Calculations on magnesium dititanate (space group Cmc2₁) (at 300 kelvin) with r2SCAN yield a median mean free path (MFP) of heat-conducting phonons of 41 nm, a thermal-conductivity-weighted median phonon group velocity of 4.1 km/s and a median lifetime of heat-carrying phonons of 7.5 ps.
Calculations on Ba₂Rh₂Zn (space group R-3m) with optB88-vdW (remark: doubtful: it includes the strain energy of another functional's geometry) yield a formation energy per atom of -0.30 eV atom⁻¹.
With r2SCAN, we obtain for Ca₂Pt₄Si₃Sb (space group P-4m2) an average Ca Bader charge of 1.45 e, an average Pt Bader charge of -1.44 e, an average Si Bader charge of 0.80 e and an average Sb Bader charge of 0.46 e.
With r2SCAN, we obtain for Fe₃S (space group P4/nmm) a formation energy per atom of -0.12 eV atom⁻¹.